Crystal & Symmetry & Functional & Cell volume V (hexagonal axes, 48 atoms) [Å³] & Volume per atom [Å³] \\
\hline
Ba3Y4O9 & #166 & r2SCAN+rVV10 & 817.9 & 17.04 \\